Simulation summary

formula; space group; system; theory; bulk modulus [GPa]; experimental value
tetragonal BIn2P3; I-4m2; -; DFT-PBEsol; 86; -
tetragonal N2TaWZr2; P4mm; -; DFT-PBEsol; 170; -
layered LiO2Rh; -; -; PET-OMAD-S (machine-learned potential); 121; -
cubic Ba2O6TiZr; Fm-3m; -; rigid-ion Morse (force field); 170; -
rocksalt PbS; -; under 3 GPa; PET-OMAD-S (machine-learned potential); 66; PbS (Fm-3m) at ambient pressure: bulk modulus 52.9 GPa
TaMoW2; P4/mmm; -; DFT-r2SCAN; 279; -
NaH; Fm-3m; at 3 GPa; DFT-PBEsol; 35; NaH (NaCl, Fm-3m) at ambient pressure: bulk modulus 19 GPa
rocksalt PSn; -; -; PBE+rVV10L; 79; -
cubic MgTe4Zn3; P-43m; -; PET-OMAD-S (machine-learned potential); 45; -
tetragonal Al3GaN4; P-4m2; ε_[001] = +2%, uniaxial; DFT-PBEsol; 193; -
sinoite (N2OSi2); -; -; DFT-PBE; 131; -
trigonal OsRu2Ti3; P-3m1; -; DFT-PBEsol; 246; -
orthorhombic GeNV3; Cmcm; -; DFT-r2SCAN; 210; -
tetragonal AgSr; P4/mmm; -; DFT-PBEsol; 33; -
K4TeSe; P4/mmm; -; PET-OMAD-S (machine-learned potential); 15; -
tetragonal O2Rb; I4/mmm; -; MACE-MPA-0 (machine-learned potential); 20; -